Calculated properties

[DFT (r2SCAN)] Ti5TaO12 in C2/m, (110) slab, terminated by O over O and 2 Ti: work function φ = 4.1 eV
[hybrid DFT (HSE06)] amorphous SiAlOxNy (Si:Al = 58:42, O:N = 67:33) (remark: a learned potential made the glass): theoretical energy gap including band tails = 4.661 eV
[DFT (r2SCAN)] Mg5(BO3)3F in Pnma: elastic shear modulus = 84.3 GPa, elastic modulus = 209 GPa, Poisson's ratio = 0.24, mass density = 3.12 g/cc, B = 132 GPa, A^U = 0.13; vs expt.: density = 3.1 g/cm³ (calculated from X-ray cell, X-ray diffraction)
[DFT (r2SCAN)] ordered Mg0.5Zn1.5Ir in Cmmm: Ir 5d orbital occupancy per atom = 8.6, centroid of the occupied Ir 5d PDOS (EF = 0) = -2.61 eV, Zn 3d orbital occupancy per atom = 10, centroid of the occupied Zn 3d PDOS (EF = 0) = -7.46 eV
[DFT (r2SCAN)] Ag9In2Sn in P4/mmm: unscreened Drude plasma energy = 7.62 eV, minimum Drude plasma frequency over polarization directions = 7.23 eV, Q_LSP (−ε′/ε″) at 633 nm = 3.2, solar absorptance of an opaque sample = 17 %, luminous transmittance T_lum for a 10 nm thin film = 41 %, hyperbolic bandwidth = 0.00 eV
[DFT (r2SCAN)] Sc2MgRh4In in P4/mmm: L* value = 74, color coordinate a* = 7, yellowness (b*) = 6, C* = 9
[HSE06 + spin-orbit coupling] Sr3Al2As4 in C2/c, conduction electrons: thermoelectric power (TEP) at room temperature with doping of 1e+18 per cubic centimetre = -497 uV/K, thermoelectric power (TEP) at room temperature with doping of 1e+19 per cubic centimetre = -303 uV/K, thermoelectric power (TEP) at room temperature with doping of 1e+20 per cubic centimetre = -141 uV/K, thermoelectric power (TEP) at room temperature with doping of 1e+21 per cubic centimetre = -64 uV/K
[DFT (r2SCAN)] Y2Pd4AlSn3 in P-4m2: shortest Pd–Sn bond length = 2.57 Å, shortest Pd–Al bond length = 2.60 Å, shortest Y–Pd bond length = 3.34 Å
[r2SCAN+rVV10] Gd2SnI2 in P-3m1, for T = 300 K: lattice thermal conductivity along the a axis within a single 100 nm grain = 3.5 W/mK, κL ∥ b (within one 100 nm grain) = 3.5 W/mK, κL along c in a single 100 nm grain = 0.41 W/mK
[DFT (r2SCAN)] Mg2Ir5CuB2 in P4/mbm: ρλ figure of merit along the worst transport axis = 36.3 ×10⁻¹⁶ Ω m²
[PET-OMat-S (machine-learned potential)] CoCu in Amm2: frequency of the lowest Γ-point optical mode (negative values denote imaginary frequencies) = 92.44 cm^-1
[r2SCAN + spin-orbit coupling] VIrGe in F-43m: spin splitting of the valence band = 0.00 meV, k-linear spin-splitting coefficient of the valence band = 0.06 eV Å, spin-orbit-induced spin splitting in the conduction band = 0.00 meV
[PET-OMat-S (machine-learned potential)] Mg3CdPbO6 in R3m: volume = 14 Å3/atom
[r2SCAN+rVV10] BaPdSnBi in Cmcm: stiffness matrix element C44 = 20.4 GPa, stiffness matrix element C55 = 21.0 GPa, stiffness matrix element C66 = 22.4 GPa
[DFT (r2SCAN)] CaIrGaAl in R3m: electronic density of states near the Fermi level (within about 0.2 eV) = 0.356 states/eV per atom, ⟨vF⟩ = 5.992 10⁵ m/s, orientationally averaged unscreened plasma frequency = 4.549 eV, free-carrier plasma energy in the ab plane = 5.510 eV, ωp ∥ c = 1.170 eV, bulk resistivity × MFP, directional mean = 18.05 10⁻¹⁶ Ω m²
[MACE-MPA-0 (machine-learned potential)] KCd4Sb3 in P4/mmm: c44 = 0.36 GPa, Poisson's ratio (Hill) = 0.439, longitudinal sound velocity vl (polycrystalline) = 2.108 km/s, polycrystalline shear wave velocity = 0.694 km/s, θD^el = 74.19 K